DFT results

When K₂NaI₃ (I4/mmm, tetragonal) is calculated with PET-MAD-S 1.6 (machine-learned potential), the lowest optical phonon at the zone centre (negative if imaginary) is 29.66 cm⁻¹.
When CaB2HfO6 (R-3c) (-3.6% biaxial strain in the (0001) plane) is calculated with r2SCAN meta-GGA, the lowest optical phonon at the zone centre (negative if imaginary) is 41.61 cm⁻¹, the mean electronic relative permittivity is 3.186, the long-wavelength refractive index (mean over directions) is 1.785 and the birefringence (extraordinary less ordinary index) is -0.078.
We ran MACE-MPA-0 (machine-learned potential) on Mg3AlB8 (P6/mmm) and found that its lowest optical phonon at the zone centre (negative if imaginary) is 107.4 cm⁻¹.
When AuCsC₂ (P4/mmm, tetragonal) is calculated with DFT (PBEsol), the lowest optical phonon at the zone centre (negative if imaginary) is 17.02 cm⁻¹.
We ran r2SCAN meta-GGA on BiSeO (I4/mmm, tetragonal) (+2% strain applied along the [001] axis) and found that its lowest optical phonon at the zone centre (negative if imaginary) is 50.97 cm⁻¹.
We ran PET-MAD-S 1.6 (machine-learned potential) on ZnCdMg₄O₆ (P2/m, monoclinic) and found that its lowest optical phonon at the zone centre (negative if imaginary) is 117.8 cm⁻¹, its mean lattice thermal conductivity at 300 K is 4.801 W/(m K) and its mean lattice thermal conductivity at 300 K with a single isotope of each element is 4.863 W/(m K).
When stannite SnHgCu₂S₄ ((001) biaxial strain, ε = +1.5%) is calculated with DFT (PBEsol), the lowest optical phonon at the zone centre (negative if imaginary) is 44.87 cm⁻¹.
We ran HISS on CuMgBa (P4/nmm, tetragonal) (with the lattice vectors of BaMgAu) (remark: doubtful: it relaxed to a cell whose proportions differ from the given one's by over 8%) and found that its lowest optical phonon at the zone centre (negative if imaginary) is 53.29 cm⁻¹.
When Ba2Zn2SiPb (P-6m2) (+1.5% shear strain between [1-100] and [11-20]) is calculated with r2SCAN meta-GGA, the lowest optical phonon at the zone centre (negative if imaginary) is 45.52 cm⁻¹.
When BaPdSi2 (R-3m) is calculated with DFT (PBEsol), the lowest optical phonon at the zone centre (negative if imaginary) is 97.06 cm⁻¹, the resistivity from phonons at 300 K (in the basal plane) is 25.58 μΩ cm, the resistivity from phonons at 300 K (along c) is 57.47 μΩ cm, the electron-phonon coupling constant λ is 0.424 and the electrons' mean free path at 300 K is 6.684 nm.
We ran DFT (PBEsol) on Hf₂Ge (I4/mcm, tetragonal) (+4.5% shear, axes [001] and [110]) and found that its lowest optical phonon at the zone centre (negative if imaginary) is 92.92 cm⁻¹.
We ran vdW-DF3-opt2 on WVNbTi (F-43m, cubic) and found that its lowest optical phonon at the zone centre (negative if imaginary) is 164.6 cm⁻¹.
We ran PET-OMAD-S (machine-learned potential) on corundum-type In₂S₃ (+3% shear, axes [0001] and [1-100]) and found that its lowest optical phonon at the zone centre (negative if imaginary) is 59.51 cm⁻¹.
We ran DFT (PBEsol) on MgCu4Al (F-43m) and found that its lowest optical phonon at the zone centre (negative if imaginary) is 76.03 cm⁻¹.
When SnIn₂S (I-42d, tetragonal) (+1.5% strain applied along the [110] axis) is calculated with DFT (PBEsol), the lowest optical phonon at the zone centre (negative if imaginary) is 37.24 cm⁻¹.
We ran r2SCAN meta-GGA on NbB₃ (R-3m, rhombohedral) (with the lattice vectors of MoB₃) and found that its lowest optical phonon at the zone centre (negative if imaginary) is 244.3 cm⁻¹.